ScRu3C (Pm-3m, #221) was studied in r²SCAN, where its magnetization M equals 0.00 Bohr magnetons per atom. Within r2SCAN+rVV10, BaMn2GeTe (I4mm, #107) is found to have a magnetization M of 0.00 Bohr magnetons per atom. KAgZnO2 (Cmcm, #63) was studied in HSE06, where its magnetization M equals 0.00 Bohr magnetons per atom. Within r²SCAN, LaPtH5 (Amm2, #38) is found to have a magnetization M of 0.00 Bohr magnetons per atom. Within r2SCAN+D4, gamma′-GaSe (R-3m) is found to have a magnetization M of 0.00 Bohr magnetons per atom. RbPdF3 (R-3m, #166) was studied in HSE06, where its magnetization M equals 0.40 Bohr magnetons per atom. WSI (F-43m, #216) was studied in r²SCAN, where its magnetization M equals 0.00 Bohr magnetons per atom. TlFeBr3 (Imma, #74) was studied in r²SCAN, where its magnetization M equals 0.00 Bohr magnetons per atom. Within r²SCAN, K2CdGe2F12 (P-4, #81) is found to have a magnetization M of 0.00 Bohr magnetons per atom. Within r²SCAN, Mg2PdAg (Fm-3m, #225) is found to have a magnetization M of 0.00 Bohr magnetons per atom. Within GGA-PBEsol, SrCu2O4 (Ibam, #72) is found to have a magnetization M of 0.00 Bohr magnetons per atom. KFe4RuO8 (P-31m, #162) was studied in r2SCAN+U, where its magnetization M equals 0.07 Bohr magnetons per atom. CsMnF4 (Pbam) was studied in r2SCAN+U+rVV10 (remark: the magnetic order is undecided), where its magnetization M equals 0.67 Bohr magnetons per atom. Within r²SCAN, MnF2 (Fd-3m, #227) is found to have a magnetization M of 0.00 Bohr magnetons per atom. Within r²SCAN, B19 Mg0.5Cd0.5 is found to have a magnetization M of 0.00 Bohr magnetons per atom. La2Ru2Al3 (I213, #199) was studied in r²SCAN, where its magnetization M equals 0.00 Bohr magnetons per atom. K2Fe2F13 (P-1, #2) was studied in r²SCAN, where its magnetization M equals 0.00 Bohr magnetons per atom. Within r2SCAN+U, K3Zn2MnF9 (P4/mmm, #123) is found to have a magnetization M of 0.00 Bohr magnetons per atom. NaLaMgH6 (P3) was studied in r²SCAN, where its magnetization M equals 0.00 Bohr magnetons per atom. Within r2SCAN+rVV10, La2MoN4 (P21, #4) is found to have a magnetization M of 0.00 Bohr magnetons per atom. Within PBE+U, MnFeO(AsO4) (C2/c, #15) is found to have a magnetization M of 0.00 Bohr magnetons per atom. Within GGA-PBE, double perovskite Cs2NaScBr6 (Fm-3m) is found to have a magnetization M of 0.00 Bohr magnetons per atom. Within optB86b-vdW, Te2Se (C2, #5) is found to have a magnetization M of 0.00 Bohr magnetons per atom. SeO2 (P63/m, #176) was studied in r2SCAN+rVV10, where its magnetization M equals 0.00 Bohr magnetons per atom.